Calculated properties

- CoCm7Cl12 [R-3]: r2SCAN+U+rVV10 formation energy from the elements -1.95 eV per atom
- MgIn2Bi [P4/mmm]: r2SCAN+rVV10 imaginary part of the interband dielectric function at 0.5 eV 48, imaginary part of the interband dielectric function at 0.75 eV 59, imaginary part of the interband dielectric function at 1 eV 40, imaginary part of the interband dielectric function at 1.25 eV 39, imaginary part of the interband dielectric function at 1.5 eV 34, imaginary part of the interband dielectric function at 2 eV 27
- NiV2Te2O10 [P-1], (101) surface, ending in half a plane of Te over O, from the bulk band edges: hybrid DFT (HSE06) surface ionization potential (IP) 7.43 eV
- In2Ni9W [P4/mmm]: DFT (r2SCAN) real part of the dielectric constant at a wavelength of 633 nm -7.8, absorptive part ε2 of the complex permittivity for 633 nm light 24
- Cu4ZnLa [F-43m]: PET-OMat-S (machine-learned potential) formation energy from the elements -0.18 eV per atom
- FeNiAg2F7 [Imma]: r2SCAN+U and HSE06 strongest IR peak position 501 1/cm, absolute infrared intensity of the most intense band 589 km/mol, combined IR intensity of all vibrational modes 2924 km/mol, maximum polar-mode LO frequency ωLO 585 1/cm
- a-Al2HfO5, substitutional calcium impurity at the hafnium site: hybrid DFT (HSE06) (remark: this method missed its lab check; a learned potential made the glass; only 2 of 6 sites gave a value) standard deviation of the site distribution of vertical levels for the -2 to -1 transition, referenced to the valence band top 0.10 eV
- Ba3P2Se8 [P21/c], hydrogen interstitial: r2SCAN+rVV10 with HSE06 band edges number of unpaired electrons per defect of charge +1 0.00, number of unpaired electrons per defect of charge 0 1, number of unpaired electrons per defect of charge -1 0.00
- Pt3FeLa2As4 [P-4m2]: DFT (r2SCAN) magnitude of the spin contribution to the iron magnetic moment in the presence of SOC 2.76 Bohr magnetons
- Fe6ZrGe6 [P6/mmm]: DFT (r2SCAN) (remark: without LO-TO splitting) top zone-centre optical mode 323 1/cm
- Al2NiPt [Fm-3m]: DFT (PBEsol) near-Fermi-level density of states (DOS, window half-width ≈ 0.2 eV) 0.389 states/eV per atom, mean carrier speed at the Fermi energy 7.933 10⁵ m/s, arithmetic mean of the Voigt and Reuss shear moduli 47.93 GPa, Hill-averaged Young's modulus 132.5 GPa, second-order elastic constant C11 206.2 GPa, second-order elastic constant C12 178.1 GPa
- Ag4CdGe2S7 [Cc]: DFT (r2SCAN) electric field gradient (EFG) Vzz at cadmium nuclei 6.64 ×10²¹ V/m², EFG asymmetry (Cd) 0.25
- Zn6MoTi [P4/mmm]: DFT (r2SCAN) average Bader volume of Ti 10.9 Å³, average Bader volume of Mo 16.6 Å³, average Bader volume of Zn 14.4 Å³
- ZnPdTiMg [F-43m]: DFT (r2SCAN) titanium 3d density of states at the Fermi energy per eV per titanium atom 1.67, palladium 4d density of states at the Fermi energy per eV per palladium atom 0.19, zinc 3d density of states at the Fermi energy per eV per zinc atom 0.019
- Al3VTi6 [P21/m]: DFT (r2SCAN) volume per atom 16.4 Å³/atom
- CoLi4SbO6 [C2]: r2SCAN+U+rVV10 modulus of rigidity 79 GPa, E-modulus 196 GPa
- BiSbTe [Pnma]: r2SCAN+rVV10 DOS at the Fermi level 0.019 per eV per atom
- TiCaAs2 [R-3m]: DFT (r2SCAN) calcium 3d density of states at the Fermi energy per eV per calcium atom 0.11, titanium 3d density of states at the Fermi energy per eV per titanium atom 0.43, arsenic 4s density of states at the Fermi energy per eV per arsenic atom 0.002, arsenic 4p density of states at the Fermi energy per eV per arsenic atom 0.12
- In3BiNa4O8 [R-3m]: DFT (r2SCAN) E_hull 49 meV atom⁻¹, cohesive energy Ec 4.01 eV per atom, ρ 6.15 g cm⁻³, heat of formation with spin-orbit effects included -1.699 eV per atom
- In3Co2La7 [Cmmm]: r2SCAN+rVV10 magnetic moment per atom 0.00 μ_B/atom
- ZnCaBaAs2 [Cmc21]: r2SCAN+rVV10 calculated E_gap 0.79 eV
- Na2SrMgP2O8 [C2/c], holes: HSE06 + spin-orbit coupling (remark: The holes are so heavy that they may hop rather than move in bands, which the calculation assumes) maximum S²σ/τ at 900 K 18 ×10¹⁰ W/(m K² s)
- AgPt8Ba3 [R3m]: DFT (r2SCAN) average Bader volume of Ba 21.1 Å³, average Bader volume of Pt 20.2 Å³, average Bader volume of Ag 18.6 Å³
- Y2Mn4SnSi3 [Amm2]: PET-OMat-S (machine-learned potential) wavenumber of the lowest-lying optical phonon at the Brillouin zone centre (negative if imaginary) 100.2 1/cm
- TlFeAs2O8 [I-4m2]: r2SCAN+U E_hull 91 meV atom⁻¹, ρ 6.25 g cm⁻³, heat of formation with spin-orbit effects included -1.279 eV per atom
- LuBa2SbO6 [Fm-3m], (100) surface, LuSbO4-terminated, with O beneath, from the bulk band edges: DFT (r2SCAN) surface ionization potential (IP) 5.84 eV
- GaCu2AgO4 [I-42m]: SevenNet-0 (machine-learned potential) bulk modulus B0 94 GPa
- GaHf4P [I422]: DFT (r2SCAN) electric field gradient (EFG) Vzz at hafnium nuclei -11.4 ×10²¹ V/m², EFG asymmetry (Hf) 0.89, magnitude of CQ(Hf) 929 MHz, highest pure quadrupole resonance frequency of hafnium 182 MHz, electric field gradient (EFG) Vzz at gallium nuclei 14.2 ×10²¹ V/m², EFG asymmetry (Ga) 0.00
- Ru2Ca2Si2C [C2/m]: DFT (r2SCAN) elastic modulus c46 2.0 GPa
- SnAuPd [I4mm]: HISS (remark: doubtful) mean carrier speed at the Fermi energy 11.04 10⁵ m/s
- RhRuZr6 [I4/mmm]: DFT (r2SCAN) closest Zr–Rh contact distance 2.83 Å, closest Zr–Ru contact distance 2.83 Å, shortest Zr–Zr bond length 3.13 Å
- Na2SiS3 [Cmc21]: PET-MAD-S 1.6 (machine-learned potential) wavenumber of the lowest-lying optical phonon at the Brillouin zone centre (negative if imaginary) 72.25 1/cm